First-principles data

Crystal	Symmetry	System	Functional	Remark	Result
4H-SiC	P63mc	Ti on Si's site next to a vacancy of Si	HSE06	Ti_Si–v_Si(+1) can rearrange into a lower defect; Ti_Si–v_Si can rearrange into a lower defect	net spin moment at charge +1 1 μ_B
SrHo2Te3	P63/mmc	-	r²SCAN	4f moments left out	net magnetic moment μ 0.00 μ_B/atom
C3H9N9O2	P21	-	r2SCAN+rVV10	-	bulk modulus B_0 21 GPa
MnAs2O6	P-31m	-	r2SCAN+U	without scattering by spins	lattice thermal conductivity along the a axis at 300 K from the Boltzmann transport equation with r2SCAN+U 18.25 W m⁻¹ K⁻¹; lattice contribution to the thermal conductivity along b at 300 K (Peierls–Boltzmann equation, r2SCAN with a Hubbard U correction) 18.25 W m⁻¹ K⁻¹; c-axis lattice thermal conductivity at 300 K from the Boltzmann transport equation with r2SCAN+U 6.62 W m⁻¹ K⁻¹; lattice thermal conductivity along the most conductive direction at 300 K (BTE, r2SCAN+U) 18.25 W m⁻¹ K⁻¹; κ_l,avg (300 K, isotopically pure, BTE, r²SCAN+U) 14.39 W m⁻¹ K⁻¹
Th4C3	R-3m	-	r2SCAN+D4	-	barrier height for layer gliding 5.94 meV Å⁻²; interlayer slip barrier (harder-to-shear interface if there are two) 5.94 meV Å⁻²
Zn2BiSb3	P41	temperature: 300	r2SCAN+rVV10	-	largest eigenvalue of κ_lat (r2SCAN, phonon BTE, T = 300 K) 4.64 W m⁻¹ K⁻¹; mean κ_lat at 300 K with no phonon–isotope scattering (r2SCAN phonon BTE) 4.31 W m⁻¹ K⁻¹; 4-phonon to total scattering rate ratio for heat-carrying modes (phonon BTE, r2SCAN, 300 K) 9.8 %; phonon mean free path at 50% cumulative lattice thermal conductivity at 300 K (BTE, r2SCAN) 205.5 nm; κ_L along a at 300 K (BTE, r2SCAN) 4.64 W m⁻¹ K⁻¹; lattice thermal cond. κ_latt ∥ b (T = 300 K, r2SCAN, Boltzmann eq.) 4.64 W m⁻¹ K⁻¹
LaNb3O9	P21/m	-	r²SCAN	has imaginary modes	clamped-ion dielectric permittivity ε(∞) 5.53; refractive index (RI) 2.35; n_max − n_min 0.183; sub-bandgap reflectance 0.163; electronic polarizability α_e 24.5 Å³ per formula unit; maximum polar-mode LO frequency ω_LO 927 cm^-1
Li2Mg2TlGaO6	C2	(001) biaxial strain, ε = +0.75%	r²SCAN	-	lowest Γ-point phonon frequency excluding acoustic modes (imaginary reported as negative) 124.3 cm^-1; one-third of the trace of the high-frequency dielectric tensor 4.028; directionally averaged long-wavelength refractive index 2.007
Li2CdSiS4	Pmn21	(010) surface, ending in Li2S2 over S, from the bulk band edges	r²SCAN	-	conduction band minimum below the vacuum level 2.96 eV
SrNi6P2	Cmmm	-	r²SCAN	-	bulk modulus B_0 98 GPa
Na2SrV4O12	P4/nbm	-	r²SCAN	-	energy separation between the two highest valence bands 0.00 eV
Ce4PaS10	I4/m	-	r²SCAN	-	total spin mag. moment incl. SO coupling 0.94 μB per formula unit
Nb2V3Fe	R-3m	+1.6% biaxial strain parallel to (0001), zero out-of-plane strain	SCAN+rVV10	doubtful: the average over energy may be far from the value at the Fermi level itself, and can even change the other way	electronic DOS in a window of about ±0.2 eV centered on the Fermi energy 0.853 states/eV per atom
Mg7Al3	C2/m	-	r²SCAN	-	average net Bader charge per Mg atom 1.25 e; average net Bader charge per Al atom -2.92 e
Ta3Ru2P2	P4/mmm	-	r²SCAN	the magnetic order is undecided	maximum local magnetic moment 0.16 μ_B; magnetic polarization J 0.04 T; absolute DOS spin polarization at E_F 14 %; energy change from FM to the most stable non-FM ordering 2 meV per magnetic atom
kagome Fe3Sn2	R-3m	dilute La impurity	r²SCAN	it replaces Sn	ΔH_sol at saturation 2.02 eV; volume difference relative to the pure host 8.1 Å³ per solute atom; impurity moment μ_imp -0.2 μ_B
Ti3Ir2Cu	Cmmm	-	r²SCAN	-	L* value 75; CIELAB a* 5; yellowness (b*) 5; C*_ab 7
Sc4NbN5	Immm	-	r²SCAN	-	reflectance at 450 nm 15 %; reflectance at 550 nm 22 %; reflectance at 633 nm 41 %; reflectance at 650 nm 44 %
LiCoGa2	Fm-3m	-	r2SCAN+rVV10	the magnetic order is undecided	net magnetic moment μ 0.00 μ_B/atom
Na3CrPu2Se6	C2/m	-	r²SCAN	-	electron DOS effective mass 2.5 mₑ; 300 K effective density of conduction-band states N_C 1e+20 cm⁻³; energy separation to the next conduction band of the same spin 0.02 eV; opposite-spin CB edge relative to the overall CB minimum 1.22 eV; effective mass of holes 0.71 mₑ; m_h* (DOS) 0.64 mₑ
ordered In0.8Ga0.2As	I-4m2	-	PBEsol	-	cell volume per atom 27.0 Å³/atom
NH4NbO(C2O4)2·4H2O	P21/m	-	HSE06	-	calculated smallest direct band-gap energy E_g,dir 5.20 eV; calculated E_g^SOC 5.19 eV
RhTeS2	C2/m	(001) biaxial strain, ε = +1.6%	HISS	-	electronic DOS in a window of about ±0.2 eV centered on the Fermi energy 0.251 states/eV per atom; average Fermi velocity 7.083 10⁵ m/s; strain energy E_s 6.622 meV per atom; average in-plane stress (tensile positive) 3.122 GPa
Hf2CoPd9	P4/mmm	-	r²SCAN	-	net magnetic moment μ 0.25 μ_B/atom
germanium disulfide	Cc	-	r2SCAN+rVV10	-	calculated smallest direct band-gap energy E_g,dir 2.07 eV
lutetium oxide	R-3c	T = 300 K	r²SCAN	-	a-axis lattice thermal conductivity of a single 100 nm grain 7.3 W m⁻¹ K⁻¹; κ_L along b in a single 100 nm grain 7.3 W m⁻¹ K⁻¹; phonon thermal conductivity in the c direction inside one 100 nm grain 6.5 W m⁻¹ K⁻¹
C2H3MnN9O	P21/c	-	r2SCAN+rVV10	-	energy above hull (E_hull) 230 meV per atom; cohesive energy 4.64 eV per atom; mass density 2.39 g/cc
TiTaVO6	P42nm	-	r2SCAN+U	-	F_vib(50 K) 69 meV per atom; F_vib(100 K) 68 meV per atom; F_vib(200 K) 60 meV per atom; F_vib(298 K) 45 meV per atom; F_vib(600 K) -37 meV per atom; F_vib(1000 K) -200 meV per atom
Tl2MnPdBr6	C2/m	-	r2SCAN+U+rVV10	-	antiferromagnetic-to-paramagnetic transition temperature 9.1 K; T_ord (mean field) 14 K; Curie-Weiss temperature θ_CW -7.0 K; bandwidth of the spin-wave dispersion 1.8 meV; maximum spin-wave velocity 0.76 km/s; magnon velocity (minimum) 0.59 km/s
Ba2CrN3	P-1	neutral N vacancy, site 2i at 0.4 0.85 0.89, N-rich	r²SCAN	-	energy of formation 2.85 eV
SrNb8O14	Pbam	neutral Nb vacancy, under Nb-rich conditions, 8i site with fractional coordinates 0.13, 0.58, 0.23	r²SCAN	-	energy of formation 3.70 eV
hexagonal vanadium disilicide	-	dilute Sb impurity	r²SCAN	it replaces Si	ΔH_sol at saturation 1.91 eV; volume difference relative to the pure host 10.1 Å³ per solute atom